[r2SCAN+rVV10] InGaO3(10-12) covered by InSb(110): W_sep = 0.814 J m⁻², shortest nearest-neighbor distance across the interface = 2.09 angstrom, interface dipole = -1.24 eV